Computed values

Ti2N2S [P-3m1] / r2SCAN / unit-cell volume 60.50 Å³ / number of formula units Z 1
Y₂S₃ [Fddd, #70] / HSE06 / unit cell volume (Z = 16) 2081 Å³
YMn2Ge2 [I4/mmm] / r2SCAN / conventional cell volume 181.1 Å³ / number of formula units Z 2
LiAgGa2Se4 [I-4] / HISS / conventional cell volume 382.4 Å³ / number of atoms in the cell 16 / volume per atom 23.90 Å³